BaHfIrAl in F-43m by SCAN → volume of the conventional unit cell 318.0 Å³, number of atoms in the cell 16, volume per atom 19.88 Å³
CaCo2Ge2 in I4/mmm by DFT-PBE → volume of the conventional unit cell (Z = 2) 163.6 Å³
AuAg2 in P-3m1 by DFT-PBEsol → volume of the conventional unit cell 50.23 Å³, number of atoms in the cell 3
Rh2SiSb in P21/m by DFT-r2SCAN → volume of the conventional unit cell 131.0 Å³, number of formula units Z 2
Ru2CoPt4Ag in P4/mmm by DFT-HSE06 (remark: doubtful) → volume of the conventional unit cell 121.1 Å³, number of formula units Z 1
CuAg3Br4 in P-43m by DFT-HSE06 → volume of the conventional unit cell (8 atoms) 232.7 Å³, volume per atom 29.08 Å³
La2Ag2Au in Amm2 by DFT-r2SCAN → volume of the conventional unit cell (10 atoms) 259.4 Å³, volume per atom 25.94 Å³
ThS3 in P21/m by rVV10 → volume of the conventional unit cell (8 atoms) 208.3 Å³, volume per atom 26.03 Å³
α-ThSi2-type LaSi2 by DFT (LDA) → volume of the conventional unit cell (Z = 4) 247.2 Å³
RhNi3Al4 in Im-3m by DFT-PBEsol → volume of the conventional unit cell (Z = 2) 195.0 Å³
V5Mn4Ga in P4/mmm by DFT-r2SCAN → volume of the conventional unit cell (10 atoms) 136.4 Å³
Hf2Nb2CN in P3m1 by OFR2 → volume of the conventional unit cell (6 atoms) 87.49 Å³, volume per atom 14.58 Å³